DFT results

Compound	Symmetry	Method	Result
La4Pt2Ga5	P2/m	r²SCAN	electrons per atom (filled shells, La 5d) 2.1; band centre from the Fermi level (filled shells, La 5d) -2.43 eV; electrons per atom (filled shells, La 4f) 0.2; band centre from the Fermi level (filled shells, La 4f) -1.73 eV; electrons per atom (filled shells, Pt 5d) 8.9; band centre from the Fermi level (filled shells, Pt 5d) -3.52 eV
C17H12O5	P21	r2SCAN+rVV10	electrons per atom (filled shells, C 2p) 2.6; band centre from the valence band top (filled shells, C 2p) -5.59 eV; electrons per atom (filled shells, H 1s) 0.7; band centre from the valence band top (filled shells, H 1s) -6.09 eV; electrons per atom (filled shells, O 2p) 4.2; band centre from the valence band top (filled shells, O 2p) -4.88 eV
TlPdPaS3	Cmcm	r2SCAN+rVV10	electrons per atom (filled shells, Tl 6s) 1.9; band centre from the valence band top (filled shells, Tl 6s) -4.80 eV; electrons per atom (filled shells, Tl 6p) 0.9; electrons per atom (filled shells, Pd 4d) 9.1; band centre from the valence band top (filled shells, Pd 4d) -2.52 eV; electrons per atom (filled shells, Pa 6d) 2.8
trigonal KNaTeO3·3H2O	P31c, trigonal	r²SCAN	electrons per atom (filled shells, Te 5p) 2.0; band centre from the valence band top (filled shells, Te 5p) -3.52 eV; electrons per atom (filled shells, O 2p) 5.1; band centre from the valence band top (filled shells, O 2p) -2.77 eV
cubic MgRh2Al	Fm-3m, cubic	r²SCAN	electrons per atom (filled shells, Rh 4d) 8.6; band centre from the Fermi level (filled shells, Rh 4d) -2.31 eV; electrons per atom (filled shells, Al 3p) 2.3; band centre from the Fermi level (filled shells, Al 3p) -3.38 eV
monoclinic Y5Pt2Ge5	C2/m, monoclinic	r²SCAN	electrons per atom (filled shells, Y 4d) 2.0; band centre from the Fermi level (filled shells, Y 4d) -2.59 eV; electrons per atom (filled shells, Pt 5d) 9.0; band centre from the Fermi level (filled shells, Pt 5d) -3.81 eV; electrons per atom (filled shells, Ge 4s) 1.4; band centre from the Fermi level (filled shells, Ge 4s) -8.54 eV
orthorhombic Ba3PdP4	Immm, orthorhombic	r2SCAN+rVV10	electrons per atom (filled shells, Ba 5p) 6.0; band centre from the Fermi level (filled shells, Ba 5p) -13.74 eV; electrons per atom (filled shells, Pd 4d) 9.2; band centre from the Fermi level (filled shells, Pd 4d) -3.59 eV; electrons per atom (filled shells, P 3p) 4.2; band centre from the Fermi level (filled shells, P 3p) -3.00 eV
cubic La3Pd6Zn2	Im-3m, cubic	r²SCAN	electrons per atom (filled shells, Zn 3d) 10; band centre from the Fermi level (filled shells, Zn 3d) -7.34 eV
orthorhombic Sr2PaN3	Fddd, orthorhombic	r²SCAN	electrons per atom (filled shells, Pa 6d) 2.2; band centre from the valence band top (filled shells, Pa 6d) -2.10 eV; electrons per atom (filled shells, Pa 5f) 1.6; band centre from the valence band top (filled shells, Pa 5f) -0.97 eV; electrons per atom (filled shells, N 2p) 4.2; band centre from the valence band top (filled shells, N 2p) -1.29 eV
W3MoTe2Se2S4	P3m1	r2SCAN+rVV10	electrons per atom (filled shells, W 5d) 5.0; band centre from the Fermi level (filled shells, W 5d) -3.55 eV; electrons per atom (filled shells, Mo 4d) 5.1; band centre from the Fermi level (filled shells, Mo 4d) -4.18 eV; electrons per atom (filled shells, Te 5s) 1.8; band centre from the Fermi level (filled shells, Te 5s) -11.59 eV
tetragonal SrY4Rh5	P4/mmm, tetragonal	r²SCAN	electrons per atom (filled shells, Y 4d) 2.0; band centre from the Fermi level (filled shells, Y 4d) -2.42 eV; electrons per atom (filled shells, Rh 4d) 8.5; band centre from the Fermi level (filled shells, Rh 4d) -2.20 eV
tetragonal Mg5Pt4Cu	P4/mmm, tetragonal	r²SCAN	electrons per atom (filled shells, Pt 5d) 9.4; band centre from the Fermi level (filled shells, Pt 5d) -3.38 eV; electrons per atom (filled shells, Cu 3d) 9.9; band centre from the Fermi level (filled shells, Cu 3d) -3.14 eV
hexagonal Sc3Rh2PtGa3	P-62m, hexagonal	r²SCAN	electrons per atom (filled shells, Sc 3d) 1.8; band centre from the Fermi level (filled shells, Sc 3d) -2.30 eV; electrons per atom (filled shells, Rh 4d) 8.4; band centre from the Fermi level (filled shells, Rh 4d) -2.66 eV; electrons per atom (filled shells, Pt 5d) 8.9; band centre from the Fermi level (filled shells, Pt 5d) -3.98 eV
triclinic Cs4V2O3(SO4)4	P-1, triclinic	r²SCAN	electrons per atom (filled shells, O 2p) 4.8; band centre from the valence band top (filled shells, O 2p) -2.78 eV
triclinic C24H28Ni2	P-1, triclinic	r2SCAN+rVV10	electrons per atom (filled shells, Ni 3d) 8.6; band centre from the valence band top (filled shells, Ni 3d) -2.53 eV; electrons per atom (filled shells, C 2p) 3.1; band centre from the valence band top (filled shells, C 2p) -6.86 eV; electrons per atom (filled shells, H 1s) 0.6; band centre from the valence band top (filled shells, H 1s) -7.20 eV
Au5Ge2Bi2	C2/m	r²SCAN	electrons per atom (filled shells, Bi 6s) 1.9; band centre from the Fermi level (filled shells, Bi 6s) -11.12 eV; electrons per atom (filled shells, Bi 6p) 3.2; band centre from the Fermi level (filled shells, Bi 6p) -3.03 eV
orthorhombic La4PtGa3	Pmm2, orthorhombic	r²SCAN	electrons per atom (filled shells, Ga 4s) 1.1; band centre from the Fermi level (filled shells, Ga 4s) -6.00 eV; electrons per atom (filled shells, Ga 4p) 2.2; band centre from the Fermi level (filled shells, Ga 4p) -1.58 eV
triclinic C46H26Cl6	P-1, triclinic	r2SCAN+rVV10	electrons per atom (filled shells, C 2p) 3.0; electrons per atom (filled shells, H 1s) 0.7; band centre from the valence band top (filled shells, H 1s) -6.95 eV; electrons per atom (filled shells, Cl 3p) 5.1; band centre from the valence band top (filled shells, Cl 3p) -4.72 eV
monoclinic La4Ir2Cu	C2/m, monoclinic	r²SCAN	electrons per atom (filled shells, La 5d) 2.1; band centre from the Fermi level (filled shells, La 5d) -2.10 eV; electrons per atom (filled shells, La 4f) 0.2; band centre from the Fermi level (filled shells, La 4f) -2.24 eV; electrons per atom (filled shells, Ir 5d) 8.0; band centre from the Fermi level (filled shells, Ir 5d) -2.77 eV
Pd2Ag2AuIn2	C2/m	r²SCAN	electrons per atom (filled shells, In 5s) 1.2; band centre from the Fermi level (filled shells, In 5s) -5.99 eV; electrons per atom (filled shells, In 5p) 2.2; band centre from the Fermi level (filled shells, In 5p) -3.64 eV
monoclinic Ac2O(CN2)2	C2/c, monoclinic	r²SCAN	electrons per atom (filled shells, Ac 6d) 1.1; band centre from the valence band top (filled shells, Ac 6d) -2.96 eV; electrons per atom (filled shells, Ac 5f) 0.4; band centre from the valence band top (filled shells, Ac 5f) -2.40 eV; electrons per atom (filled shells, C 2p) 1.9; band centre from the valence band top (filled shells, C 2p) -4.72 eV
orthorhombic VMo	Cmmm, orthorhombic	r²SCAN	electrons per atom (filled shells, V 3d) 3.9; band centre from the Fermi level (filled shells, V 3d) -1.49 eV; electrons per atom (filled shells, Mo 4d) 5.3; band centre from the Fermi level (filled shells, Mo 4d) -2.39 eV
orthorhombic ZrTa2C3	Immm, orthorhombic	r²SCAN	electrons per atom (filled shells, Zr 4d) 2.9; electrons per atom (filled shells, Ta 5d) 3.6; electrons per atom (filled shells, C 2p) 3.4; band centre from the Fermi level (filled shells, C 2p) -4.36 eV
trigonal Hf8Zn2C3N3	P-3m1, trigonal	r²SCAN	electrons per atom (filled shells, N 2p) 4.1; band centre from the Fermi level (filled shells, N 2p) -5.74 eV
orthorhombic La2Rh3Au4	Fmmm, orthorhombic	r²SCAN	electrons per atom (filled shells, Au 5d) 9.6; band centre from the Fermi level (filled shells, Au 5d) -4.63 eV
monoclinic Pd8InSn2	C2/m, monoclinic	r²SCAN	electrons per atom (filled shells, Pd 4d) 9.4; band centre from the Fermi level (filled shells, Pd 4d) -2.82 eV; electrons per atom (filled shells, In 5s) 1.1; band centre from the Fermi level (filled shells, In 5s) -6.28 eV; electrons per atom (filled shells, In 5p) 2.0; band centre from the Fermi level (filled shells, In 5p) -3.47 eV
HfZr2PdCu2Al3	Amm2	r²SCAN	electrons per atom (filled shells, Hf 5d) 3.0; band centre from the Fermi level (filled shells, Hf 5d) -2.08 eV; electrons per atom (filled shells, Zr 4d) 3.1; band centre from the Fermi level (filled shells, Zr 4d) -1.90 eV; electrons per atom (filled shells, Pd 4d) 9.2; band centre from the Fermi level (filled shells, Pd 4d) -4.31 eV
Ni2Ge3O8	C2/m	r2SCAN+U	electrons per atom (filled shells, O 2p) 5.0; band centre from the valence band top (filled shells, O 2p) -3.28 eV
tetragonal PtSe	P42/m, tetragonal	r²SCAN	electrons per atom (filled shells, Pt 5d) 8.8; band centre from the valence band top (filled shells, Pt 5d) -2.50 eV; electrons per atom (filled shells, Se 4p) 4.3; band centre from the valence band top (filled shells, Se 4p) -4.17 eV
Sr2Cu3InSn4	P-4m2	r²SCAN	electrons per atom (filled shells, Sn 5s) 1.5; band centre from the Fermi level (filled shells, Sn 5s) -7.44 eV; electrons per atom (filled shells, Sn 5p) 3.3; band centre from the Fermi level (filled shells, Sn 5p) -2.71 eV
tetragonal BeAl2SiN4	I-42m, tetragonal	r²SCAN	electrons per atom (filled shells, Al 3p) 0.8; band centre from the valence band top (filled shells, Al 3p) -2.96 eV; electrons per atom (filled shells, Si 3p) 1.1; band centre from the valence band top (filled shells, Si 3p) -3.74 eV; electrons per atom (filled shells, N 2p) 4.5; band centre from the valence band top (filled shells, N 2p) -2.40 eV
TaMoC	P3m1	r²SCAN	electrons per atom (filled shells, Ta 5d) 3.8; band centre from the Fermi level (filled shells, Ta 5d) -3.46 eV; electrons per atom (filled shells, Mo 4d) 5.1; band centre from the Fermi level (filled shells, Mo 4d) -3.25 eV; electrons per atom (filled shells, C 2p) 3.2; band centre from the Fermi level (filled shells, C 2p) -5.42 eV